| compound | space group | case | theory | remark | result |
|---|---|---|---|---|---|
| Ta2P | Pnnm, No. 58 | (100) surface plane, P termination above Ta | r2SCAN meta-GGA | - | tensile surface stress averaged over directions 2.3 N/m |
| NbBaO3 | P63/mmc, No. 194 | mobile electrons | r²SCAN+SOC | The undoped crystal's own electrons and holes change the coefficient by 10 μV/K or more up to 10¹⁹ per cm³ at 300 K, up to 10²⁰ at 600 K and up to 10²¹ at 900 K, and the second set's often at heavier doping and lower temperature too. Those values, of which some even have their sign reversed, hang on the gap, and on giving electrons and holes the same relaxation time. r2SCAN usually makes a gap too narrow. HSE06 gives these bands a gap of 0.84 eV | Seebeck coefficient at 300 K (doping 1e+18 per cm³) 65 μV/K; Seebeck coefficient at 300 K (doping 1e+19 per cm³) -66 μV/K; Seebeck coefficient at 300 K (doping 1e+20 per cm³) -165 μV/K; Seebeck coefficient at 300 K (doping 1e+21 per cm³) -56 μV/K |
| ZnPtPd3 | C2/c, No. 15 | - | r2SCAN meta-GGA | - | field gradient Vzz (Zn) -0.60 ×10²¹ V/m²; field gradient's asymmetry (Zn) 0.78; quadrupole coupling size (Zn) 1.78 MHz; highest NQR line (Zn) 0.489 MHz |
| LiLaPdSn | F-43m | - | r2SCAN meta-GGA | - | nearest neighbours (La–Pd) 3.01 Å; nearest neighbours (Li–La) 3.01 Å; nearest neighbours (Li–Sn) 3.01 Å |